DFT results

Task: estimate the PET-MAD-S 1.6+D3(BJ) (machine-learned potential) result for MgAs₂P₂ (P2₁/c).
Answer: unit cell volume 210.2 Å³ and number of atoms in the cell 10

Task: estimate the r2SCAN+rVV10 result for PdBrF (P3m1).
Answer: unit cell volume 179.1 Å³, number of formula units Z 3 and volume per atom 19.90 Å³

Q: What does r2SCAN+U give for cobalt(II) carbonate (Pnma)?
A: The unit cell volume (Z = 4) is 193.4 Å³ and the volume per atom is 9.670 Å³.

Q: What does rSCAN give for rock-salt tin monotelluride (Fm3̄m)?
A: The unit cell volume is 258.9 Å³, the number of formula units Z is 4 and the volume per atom is 32.37 Å³.

Q: What does PBE give for Hf2ZrNbO8 (R3m)?
A: The unit cell volume (hexagonal axes) is 393.2 Å³ and the number of atoms in the cell is 36.

Q: What does PET-OMat-S (machine-learned potential) give for W₂TaHfSi₄ (Pmmm)?
A: The unit cell volume (Z = 1) is 124.9 Å³ and the volume per atom is 15.61 Å³.

Task: estimate the MACE-MPA-0 (machine-learned potential) result for wurtzite-derived beta-copper gallium oxide.
Answer: unit cell volume 198.4 Å³ and number of atoms in the cell 16

Q: What does MACE-MPA-0 (machine-learned potential) give for Pd3In2CuSn2 (Pmm2) (remark: doubtful: it relaxed to a cell whose proportions differ from the given one's by over 8%)?
A: The unit cell volume is 159.0 Å³, the number of atoms in the cell is 8 and the volume per atom is 19.87 Å³.

Task: estimate the PBEsol result for VTaSe₅ (Pm).
Answer: unit cell volume 194.0 Å³ and number of atoms in the cell 7

Q: What does WC give for Ga₃Sr₂Ba (P1̄)?
A: The unit cell volume is 406.4 Å³ and the number of formula units Z is 2.

Q: What does r2SCAN give for CsTa2WTeSe3S2 (Pmm2)?
A: The unit cell volume (Z = 4) is 1135 Å³.

Task: estimate the vdW-DF3-opt1 result for GaAlFe₂Ge₂ (P4mm).
Answer: unit cell volume 84.52 Å³ and number of formula units Z 1

Task: estimate the r2SCAN result for Ga₄NiEr (Cmcm).
Answer: unit cell volume (24 atoms) 396.2 Å³

Task: estimate the r2SCAN+rVV10 result for AgPaO3 (R-3c).
Answer: unit cell volume (hexagonal axes) 439.8 Å³, number of atoms in the cell 30 and volume per atom 14.66 Å³

Task: estimate the PBEsol result for AuLaS₂O (P2₁).
Answer: unit cell volume 224.5 Å³ and number of atoms in the cell 10

Task: estimate the PBE result for SnZnBa (P6₃/mmc).
Answer: unit cell volume 193.2 Å³, number of formula units Z 2 and volume per atom 32.20 Å³